First-principles data

With HSE06 + SOC, we obtain for Ag2HgGeTeS3 (Cm) a undoped Seebeck coefficient with scattering by density of states (600 K) of -654 μV/K and a undoped Seebeck coefficient with scattering by density of states (900 K) of -427 μV/K.
With r²SCAN, we obtain for Rb2PbNb2O7 (Imm2) an energy above hull of 0.0 meV/atom, a cohesive energy of 5.57 eV/atom, a density of 6.02 g/cm³ and a formation energy with spin-orbit coupling of -2.458 eV/atom.
Calculations on RuAl (100) (Pm-3m) with a MgF2 (100) (P42/mnm) overlayer with r²SCAN+rVV10 (remark: an idealized interface; this method failed its lab check) yield an inverse interface capacitance with frozen ions of 0.9 m²/F and an added equivalent oxide thickness with frozen ions of 0.3 Å.
With r²SCAN, we obtain for half-Heusler ErAuSn (absolute temperature 300 K) a frequency below which heat is carried in 100 nm grains (50%) of 62 cm-1 and a frequency below which heat is carried in 100 nm grains (90%) of 123 cm-1.
Calculations on amorphous Sc0.6Ga0.4O1.5 on GaN with r²SCAN with hybrid band edges (remark: a learned potential made the glass; this method failed a lab check: barrier for electrons) yield an electron barrier of 1.284 eV.
With r²SCAN, we obtain for crystalline Zr3WN4 on amorphous Al2O3 with 2 O/nm² between them (remark: a learned potential made the glass; this method failed its lab check) an effective work function of 3.726 eV.
Calculations on Ga on Al's site next to a vacancy of Al in α-Al2O3 (R-3c) with HSE06 (remark: Ga_Al–v_Al can rearrange into a lower defect; v_Al can rearrange into a lower defect) yield a binding energy (positive if they attract) (Ga_Al(0) + v_Al(0) → Ga_Al–v_Al(0)) of 0.04 eV.
With r²SCAN, we obtain for ordered Na0.5Li0.5YF4 (Cmcm) a quadrupole coupling size (Li) of 0.190 MHz, a highest NQR line (Li) of 0.096 MHz, a field gradient Vzz (Y) of -4.28 ×10²¹ V/m² and a field gradient's asymmetry (Y) of 0.07.
Calculations on AgCd2AlSe4 (I-42m) with vdW-DF-cx (remark: doubtful: it includes the strain energy of another functional's geometry) yield a formation energy of -0.54 eV/atom.
Calculations on hexaindium heptasulfide (P21/m) with LDA yield a formation energy of -0.57 eV/atom.
With r²SCAN+rVV10, we obtain for Ho5NiBi2 (Pnma) (remark: 4f moments left out) a largest atomic moment of 0.12 μB, a magnetisation of 0.06 T and a size of the spin polarisation at Fermi level of 35 %.
Calculations on Bi replacing Si at the interface between C49-TiSi2(131) and Si(111) (1.3×10¹⁴ atoms/cm²) with r²SCAN (remark: an idealized interface; this method failed its lab check) yield a shift of the electron barrier (doped less clean) of -0.15 eV.
With r²SCAN+rVV10, we obtain for Rb2FeGaSe4 (Fddd) an electrons per atom (filled shells, Rb 4p) of 6.0, a band centre from the valence band top (filled shells, Rb 4p) of -10.83 eV, an electrons per atom (filled shells, Fe 3d) of 6.2, a band centre from the valence band top (filled shells, Fe 3d) of -3.76 eV, an electrons per atom (filled shells, Ga 4s) of 1.0 and a band centre from the valence band top (filled shells, Ga 4s) of -7.52 eV.
Calculations on B incorporated on the Al sublattice in aluminum nitride (growth conditions giving the lowest defect formation energy) with r²SCAN with HSE06 band edges yield a formation energy with Fermi level at valence band top (charge +1) of 1.92 eV, a formation energy with Fermi level at valence band top (charge 0) of 2.06 eV and a formation energy with Fermi level at valence band top (charge -1) of 8.22 eV.
With r²SCAN, we obtain for a (331)-oriented surface of Fe2TiSi (Fm-3m) (NM calculation) a surface energy of 3.34 J/m2.
With r²SCAN shifted to the HSE06 gap, we obtain for KNa2P3O9 (P-1) a refractive index at 589 nm (at 39° from c) of 1.54, a refractive index at 589 nm (at 54° from a) of 1.54 and a refractive index at 589 nm (at 38° from a) of 1.56.